At the r2SCAN meta-GGA level, Sr2Pd9Al16 (Immm) shows a distance to the convex hull of 3 meV atom⁻¹, a cohesive energy (E_coh) of 4.37 eV/atom, a Fermi-level density of states of 0.30 per eV per atom, a band-structure Sommerfeld coefficient γ_band of 18.9 mJ/(mol K²) and a calculated density of 5.67 g/cm3.
At the r2SCAN meta-GGA level, trigonal CaLaPd2Ga2 (P-3m1) shows a distance to the convex hull of 55 meV atom⁻¹, a cohesive energy (E_coh) of 4.10 eV/atom, a Fermi-level density of states of 0.64 per eV per atom, a band-structure Sommerfeld coefficient γ_band of 9.06 mJ/(mol K²) and a calculated density of 6.68 g/cm3.
According to a learned potential, harmonic, on a structure that the potential relaxed and DFT didn't, monoclinic InSbS3 (P21/m) has an edge ratio ν_high/ν_low of the lowest-lying vibrational band gap predicted by an ML potential (1 for a gapless spectrum) of 1, a zero-point vibrational energy (ZPVE) from a machine-learning interatomic potential of 31.9 meV atom⁻¹ and a vibrational entropy at 298 K by a learned potential of 176.0 J/(mol K).
According to r2SCAN meta-GGA, Sr3Au11 (Immm) has a distance to the convex hull of 12 meV atom⁻¹, a cohesive energy (E_coh) of 3.63 eV/atom, a Fermi-level density of states of 0.24 per eV per atom, a band-structure Sommerfeld coefficient γ_band of 7.8 mJ/(mol K²), a calculated density of 12.93 g/cm3 and a formation energy E_f calculated with spin–orbit coupling (SOC) of -0.553 eV/atom.
According to r2SCAN meta-GGA, orthorhombic Co5IrGa6 (Cmmm) has a distance to the convex hull of 24 meV atom⁻¹, a cohesive energy (E_coh) of 4.21 eV/atom, a Fermi-level density of states of 0.27 per eV per atom, a band-structure Sommerfeld coefficient γ_band of 7.8 mJ/(mol K²), a calculated density of 10.35 g/cm3 and a formation energy E_f calculated with spin–orbit coupling (SOC) of -0.223 eV/atom.
According to r2SCAN meta-GGA, monoclinic Zr2Mo2C3 (C2/m) has a distance to the convex hull of 6 meV atom⁻¹, a cohesive energy (E_coh) of 7.12 eV/atom, a Fermi-level density of states of 0.43 per eV per atom, a band-structure Sommerfeld coefficient γ_band of 7.14 mJ/(mol K²) and a calculated density of 7.40 g/cm3.
According to r2SCAN meta-GGA, VNi12Sn3 (P4/mmm) has a distance to the convex hull of 5 meV atom⁻¹, a cohesive energy (E_coh) of 4.55 eV/atom, a Fermi-level density of states of 0.27 per eV per atom, a band-structure Sommerfeld coefficient γ_band of 10.4 mJ/(mol K²), a calculated density of 9.52 g/cm3 and a formation energy E_f calculated with spin–orbit coupling (SOC) of -0.152 eV/atom.
At the r2SCAN meta-GGA level, cubic Y3MgO (Pm-3m) shows a distance to the convex hull of 28 meV atom⁻¹, a cohesive energy (E_coh) of 4.69 eV/atom, a Fermi-level density of states of 0.45 per eV per atom, a band-structure Sommerfeld coefficient γ_band of 5.30 mJ/(mol K²) and a calculated density of 4.51 g/cm3.